Simulation summary

When Pd₈Ga₂S (C2/m) is calculated with r²SCAN, the Pd 4d orbital occupancy per atom is 9.3, the occupied Pd 4d band center relative to the Fermi level is -2.86 eV, the Ga 4s orbital occupancy per atom is 1.2, the occupied Ga 4s band center relative to the Fermi level is -7.16 eV, the Ga 4p orbital occupancy per atom is 2.0 and the occupied Ga 4p band center relative to the Fermi level is -3.87 eV.
We ran r²SCAN on RhPdGe₂ (P2₁/m) and found that its mean imaginary part of the interband dielectric function from 800 to 2500 nm is 22.
When perovskite YTiO3 (Pnma) is calculated with r2SCAN+U, the a-axis thermal pressure coefficient at 300 K is 4.4 MPa/K, the thermal pressure coefficient along the b axis at 300 K is 5.2 MPa/K and the thermal pressure coefficient along the c axis at 300 K is 5.4 MPa/K.
When MgHfAs₂ (I4₁/amd) is calculated with r²SCAN, the G is 56 GPa and the Young modulus is 139 GPa.
When n-type carriers in beta-AgBiSe₂ is calculated with r2SCAN + spin-orbit coupling (remark: The undoped crystal's own electrons and holes change the coefficient by 10 μV/K or more up to 10¹⁸ per cm³ at 300 K, up to 10¹⁹ at 600 K and up to 10²⁰ at 900 K, and the second set's often at heavier doping and lower temperature too. Those values, of which some even have their sign reversed, hang on the gap, and on giving electrons and holes the same relaxation time. r2SCAN usually makes a gap too narrow. HSE06 gives these bands a gap of 0.38 eV), the Seebeck coefficient at 300 K and a carrier concentration of 1e+18 cm⁻³ is -337 uV/K, the Seebeck coefficient at 300 K and a carrier concentration of 1e+19 cm⁻³ is -207 uV/K, the Seebeck coefficient at 300 K and a carrier concentration of 1e+20 cm⁻³ is -79 uV/K and the Seebeck coefficient at 300 K and a carrier concentration of 1e+21 cm⁻³ is -36 uV/K.
When ScMnCo₄ (F4̄3m) is calculated with r²SCAN, the partial DOS of Sc 3d states at E_F per eV and Sc atom is 0.40, the partial DOS of Mn 3d states at E_F per eV and Mn atom is 0.30 and the partial DOS of Co 3d states at E_F per eV and Co atom is 1.26.
We ran HSE on Ti incorporated on the Si sublattice (TiSi) in beta-Si₃N₄ (remark: further charges may be stable) and found that its 0–0 transition energy for hole capture starting from charge state -1 is 3.58 eV, its relaxation energy for hole capture in charge state -1 is 0.74 eV, its avg. phonon energy (h⁺ capture at q = -1) is 108 meV, its lower limit of the Huang-Rhys parameter for hole capture at q = -1 is 6.9, its crossing-point barrier for nonradiative multiphonon hole capture by the center in charge state -1 is 2.71 eV and its vertical emission energy for radiative hole capture by the -1 state is 2.84 eV.
We ran HSE on the (100) facet of MgTe (P4₂/mnm) (film 15.5 angstroms in thickness) and found that its surface ionization potential is 6.6 eV.
We ran r²SCAN on Ag2BeGeS4 (I-4) and found that its stiffness coefficient c16 is -0.2 GPa.
When Ca2Ni3Ga (P63/mmc) is calculated with r²SCAN, the Bader volume averaged over Ca sites is 12.9 Å3, the Bader volume averaged over Ni sites is 17.6 Å3 and the Bader volume averaged over Ga sites is 17.9 Å3.
When YNi₄ (C2/m) is calculated with r²SCAN, the average net Bader charge per Y atom is 1.65 e and the average net Bader charge per Ni atom is -0.41 e.
When Rb₃CoRh₂S₆ (C2/m) is calculated with r2SCAN shifted to the HSE06 gap, the refractive index at 589 nm normal to the ab plane is 2.66, the index of refraction along b at a wavelength of 589 nm is 3.45 and the index of refraction along a at a wavelength of 589 nm is 3.45.
We ran RS-DDH on CsAgCdTe₂ (I4̄m2) and found that its strong-absorption edge at α = 10 × 10⁴ cm⁻¹ is 3.150 eV, its 589 nm reflectivity is 22.54 %, its RI at 589 nm is 2.801, its imaginary refractive index (589 nm) is 0.133, its RI at 193 nm is 1.684 and its imaginary refractive index (193 nm) is 2.177.
We ran r²SCAN on Sr₂Pt₁₀H (Cmm2) and found that its calculated density is 15.45 g/cm³, its signed distance to the hull of all other phases (positive above) is 21 meV/atom, its atomisation energy per atom is 5.37 eV/atom and its total density of states (TDOS) at E_F is 0.64 per eV per atom.
We ran r2SCAN+rVV10 on SrSn2S3 (P21/c) and found that its m_e* is 0.37 m0.
When the neutral N vacancy (VN) in CdHfN₂ (P3m1) (μ_N at the N-rich limit) is calculated with r²SCAN, the energy of formation is 1.4 eV.